Task: estimate the DFT (r2SCAN) result for Tb2RuGe2 (space group C2/m).
Answer: distance to the convex hull 10 meV per atom, density of states at the Fermi energy 0.55 per eV per atom, bare Sommerfeld coefficient 6.50 mJ/(mol K²) and ρ 9.04 g/cm³

Task: estimate the DFT (r2SCAN) result for Cu2Au7 (space group P-62m).
Answer: distance to the convex hull 45 meV per atom, atomisation energy per atom 3.51 eV/atom, density of states at the Fermi energy 0.26 per eV per atom, bare Sommerfeld coefficient 5.58 mJ/(mol K²), ρ 16.91 g/cm³ and formation energy per atom including spin-orbit coupling 0.008 eV/atom

Q: What does DFT (r2SCAN) give for Li2CaYF8 (space group I-4)?
A: The distance to the convex hull is 79 meV per atom, the atomisation energy per atom is 4.91 eV/atom, the density of states at the Fermi energy is 0.86 per eV per atom, the bare Sommerfeld coefficient is 24.2 mJ/(mol K²) and the ρ is 3.36 g/cm³.

Q: What does DFT (r2SCAN) give for Ta2V3Mo3 (space group Immm)?
A: The distance to the convex hull is 105 meV per atom, the atomisation energy per atom is 5.92 eV/atom, the density of states at the Fermi energy is 0.92 per eV per atom, the bare Sommerfeld coefficient is 17.36 mJ/(mol K²), the ρ is 10.91 g/cm³ and the formation energy per atom including spin-orbit coupling is -0.068 eV/atom.

Q: What does DFT (r2SCAN) give for Sc3ZnAl3Si2 (space group P-62m)?
A: The distance to the convex hull is 23 meV per atom, the atomisation energy per atom is 4.34 eV/atom, the density of states at the Fermi energy is 0.52 per eV per atom, the bare Sommerfeld coefficient is 10.98 mJ/(mol K²) and the ρ is 3.64 g/cm³.

Q: What does DFT (r2SCAN) give for Sc3Ag4Al4 (space group Immm)?
A: The distance to the convex hull is 36 meV per atom, the atomisation energy per atom is 3.79 eV/atom, the density of states at the Fermi energy is 0.51 per eV per atom, the bare Sommerfeld coefficient is 13.3 mJ/(mol K²) and the ρ is 5.54 g/cm³.

Q: What does DFT (r2SCAN) give for Fe13Ga3 (space group Amm2)?
A: The distance to the convex hull is 15 meV per atom, the atomisation energy per atom is 4.41 eV/atom, the density of states at the Fermi energy is 0.57 per eV per atom, the bare Sommerfeld coefficient is 21.3 mJ/(mol K²) and the ρ is 8.02 g/cm³.

Q: What does r2SCAN+rVV10 give for CsHPo (space group Amm2)?
A: The distance to the convex hull is 13 meV per atom, the atomisation energy per atom is 2.49 eV/atom, the density of states at the Fermi energy is 0.49 per eV per atom, the bare Sommerfeld coefficient is 3.45 mJ/(mol K²), the ρ is 5.23 g/cm³ and the formation energy per atom including spin-orbit coupling is -0.612 eV/atom.

Q: What does DFT (r2SCAN) give for Chevrel-phase NdMo6S8?
A: The distance to the convex hull is 0.0 meV per atom, the density of states at the Fermi energy is 0.40 per eV per atom, the bare Sommerfeld coefficient is 14.0 mJ/(mol K²) and the ρ is 5.82 g/cm³.

Q: What does DFT (r2SCAN) give for VMo2Mn5B2 (space group P4/mbm)?
A: The distance to the convex hull is 158 meV per atom, the atomisation energy per atom is 4.60 eV/atom, the density of states at the Fermi energy is 0.70 per eV per atom, the bare Sommerfeld coefficient is 16.5 mJ/(mol K²) and the ρ is 7.92 g/cm³.

Task: estimate the DFT (r2SCAN) result for ZrNi9Sb2 (space group P4/mmm).
Answer: distance to the convex hull 54 meV per atom, atomisation energy per atom 4.59 eV/atom, density of states at the Fermi energy 0.62 per eV per atom, bare Sommerfeld coefficient 17.4 mJ/(mol K²), ρ 9.44 g/cm³ and formation energy per atom including spin-orbit coupling -0.196 eV/atom

Task: estimate the DFT (r2SCAN) result for Na3Pu3SnS8 (space group R-3m).
Answer: distance to the convex hull 21 meV per atom, atomisation energy per atom 4.29 eV/atom, density of states at the Fermi energy 0.28 per eV per atom, bare Sommerfeld coefficient 10.1 mJ/(mol K²), ρ 5.25 g/cm³ and formation energy per atom including spin-orbit coupling -1.623 eV/atom

Task: estimate the DFT (r2SCAN) result for NbPdCu4 (space group F-43m).
Answer: distance to the convex hull 16 meV per atom, atomisation energy per atom 4.45 eV/atom, density of states at the Fermi energy 0.73 per eV per atom, bare Sommerfeld coefficient 10.38 mJ/(mol K²) and ρ 9.73 g/cm³

Q: What does DFT (r2SCAN) give for Mg2NiRuSb2 (space group Ibam)?
A: The distance to the convex hull is 53 meV per atom, the atomisation energy per atom is 3.59 eV/atom, the density of states at the Fermi energy is 0.46 per eV per atom, the bare Sommerfeld coefficient is 6.48 mJ/(mol K²), the ρ is 6.62 g/cm³ and the formation energy per atom including spin-orbit coupling is -0.346 eV/atom.

Task: estimate the DFT (r2SCAN) result for Ti2CuAu (space group Pmma).
Answer: distance to the convex hull 32 meV per atom, atomisation energy per atom 4.46 eV/atom, density of states at the Fermi energy 0.52 per eV per atom, bare Sommerfeld coefficient 4.88 mJ/(mol K²), ρ 9.49 g/cm³ and formation energy per atom including spin-orbit coupling -0.314 eV/atom

Q: What does DFT (r2SCAN) give for TiMn2Pt9 (space group P4/mmm)?
A: The distance to the convex hull is 5 meV per atom, the atomisation energy per atom is 5.85 eV/atom, the density of states at the Fermi energy is 0.80 per eV per atom, the bare Sommerfeld coefficient is 22.6 mJ/(mol K²), the ρ is 17.66 g/cm³ and the formation energy per atom including spin-orbit coupling is -0.643 eV/atom.

Q: What does r2SCAN+rVV10 give for CaSb (space group P6_3/mmc)?
A: The distance to the convex hull is 0.0 meV per atom, the atomisation energy per atom is 3.59 eV/atom, the density of states at the Fermi energy is 0.28 per eV per atom, the bare Sommerfeld coefficient is 1.34 mJ/(mol K²), the ρ is 4.20 g/cm³ and the formation energy per atom including spin-orbit coupling is -1.088 eV/atom.

Q: What does DFT (r2SCAN) give for BaPd2InAl (space group P4/nmm)?
A: The distance to the convex hull is 80 meV per atom, the atomisation energy per atom is 3.95 eV/atom, the density of states at the Fermi energy is 0.53 per eV per atom, the bare Sommerfeld coefficient is 6.30 mJ/(mol K²) and the ρ is 7.15 g/cm³.

Q: What does DFT (r2SCAN) give for LaYMgAl (space group F-43m)?
A: The distance to the convex hull is 15 meV per atom, the atomisation energy per atom is 3.63 eV/atom, the density of states at the Fermi energy is 0.60 per eV per atom, the bare Sommerfeld coefficient is 5.68 mJ/(mol K²) and the ρ is 4.28 g/cm³.

Task: estimate the DFT (r2SCAN) result for Zr3Fe7Co2 (space group R-3m).
Answer: distance to the convex hull 63 meV per atom, atomisation energy per atom 5.08 eV/atom, density of states at the Fermi energy 0.76 per eV per atom, bare Sommerfeld coefficient 21.6 mJ/(mol K²) and ρ 7.66 g/cm³

Task: estimate the DFT (r2SCAN) result for MgRuGa (space group I4mm).
Answer: distance to the convex hull 37 meV per atom, atomisation energy per atom 3.87 eV/atom, density of states at the Fermi energy 0.40 per eV per atom, bare Sommerfeld coefficient 2.85 mJ/(mol K²) and ρ 7.05 g/cm³

Task: estimate the DFT (r2SCAN) result for HfCrAs2 (space group P-3m1).
Answer: distance to the convex hull 0.0 meV per atom, atomisation energy per atom 4.68 eV/atom, density of states at the Fermi energy 0.35 per eV per atom, bare Sommerfeld coefficient 3.28 mJ/(mol K²), ρ 8.54 g/cm³ and formation energy per atom including spin-orbit coupling -0.783 eV/atom

Task: estimate the DFT (r2SCAN) result for Mg3RuRh2Sn3 (space group P-62m).
Answer: distance to the convex hull 52 meV per atom, atomisation energy per atom 3.94 eV/atom, density of states at the Fermi energy 0.41 per eV per atom, bare Sommerfeld coefficient 8.64 mJ/(mol K²), ρ 7.59 g/cm³ and formation energy per atom including spin-orbit coupling -0.372 eV/atom

Q: What does DFT (r2SCAN) give for MnRh6SiAs3 (space group P-6m2)?
A: The distance to the convex hull is 5 meV per atom, the atomisation energy per atom is 5.08 eV/atom, the density of states at the Fermi energy is 0.41 per eV per atom, the bare Sommerfeld coefficient is 10.6 mJ/(mol K²) and the ρ is 9.49 g/cm³.